{"compound": "cubic K2TeBr6", "space_group": "Fm-3m", "system": "-3% uniaxial strain along [001], other dimensions held", "method": "MACE-MPA-0+D3(BJ) (machine-learned potential)", "E(ε) − E(0) [meV/atom]": 2.426, "axial stress under uniaxial loading (tensile positive) [GPa]": -0.806}
{"compound": "ScGeMoO6", "space_group": "P42nm", "method": "r2SCAN+U", "shortest Ge–O bond length [Å]": 1.88, "shortest Mo–O bond length [Å]": 1.93, "shortest Sc–O bond length [Å]": 2.05}
{"compound": "In3PtPu3Ge2", "space_group": "P-62m", "method": "DFT-r2SCAN", "density of states at the Fermi level [per eV per atom]": 0.79}
{"compound": "Ti4CP2N", "space_group": "P-3m1", "method": "DFT-r2SCAN", "colour parameter L*": 76, "CIELAB a*": 0.00, "CIE b*": -1, "C* value in CIELAB color space": 1}
{"compound": "Pd2KO3", "space_group": "R-3m", "method": "HSE06+SOC", "intrinsic thermopower at 900 K [μV/K]": 230}
{"compound": "Sr2BaS3", "space_group": "Immm", "method": "r2SCAN+rVV10", "1D u_rms(Ba) at 0 K [Å]": 0.038, "1D u_rms(Sr) at 0 K [Å]": 0.043, "1D u_rms(S) at 0 K [Å]": 0.055}
{"compound": "C0.969Si0.031", "space_group": "Fd-3m", "system": "random alloy", "method": "DFT-r2SCAN", "average C–C nearest-neighbor distance [Å]": 1.56, "average first-neighbour C–Si interatomic distance [Å]": 1.74}
{"compound": "SnYbLa2O6", "space_group": "R-3", "method": "DFT-r2SCAN", "calculated lowest direct bandgap [eV]": 0.35, "calculated band gap including spin-orbit coupling [eV]": 0.00}
{"compound": "AlB5P5As", "space_group": "Pm", "method": "AM05", "remark": "doubtful: it includes the strain energy of another functional's geometry", "formation enthalpy [eV per atom]": -0.21}
{"compound": "ordered Ga0.5Al0.5N", "space_group": "Pmc21", "method": "G0W0@r2SCAN", "calculated G0W0 band gap [eV]": 4.86}
{"compound": "yttrium sesquiselenide", "space_group": "C2/c", "method": "DFT-HSE06", "calculated lowest direct bandgap [eV]": 2.13, "calculated band gap including spin-orbit coupling [eV]": 1.94, "calculated direct band gap with SOC [eV]": 2.12}
{"compound": "SnTaHf6", "space_group": "Pm-3", "method": "DFT-r2SCAN", "real part of the dielectric function at 633 nm": -6.8, "imaginary part of the dielectric function at 633 nm": 20}
{"compound": "Ge (110) (Fd-3m) contacted by MgAu (110) (Pm-3m)", "method": "r2SCAN+rVV10 with HSE06 band edges", "remark": "this method failed a lab check: a barrier's change between two metals on one substrate", "n-type SBH [eV]": 0.636, "p-type SBH [eV]": 0.0348}
{"compound": "Mn2HfAsP", "space_group": "P4/nmm", "method": "DFT-PBEsol", "volume per atom [Å³/atom]": 13.7}
{"compound": "ZrHo2CaN4", "space_group": "I4/mmm", "method": "DFT-r2SCAN", "remark": "4f levels left out", "calculated bandgap energy [eV]": 0.40}
{"compound": "CoK2F2Br2", "space_group": "C2/m", "system": "(001)-plane biaxial strain: +2%, cell clamped out of plane", "method": "optB88-vdW", "largest single-site spin moment (m_max) [Bohr magnetons]": 2.562}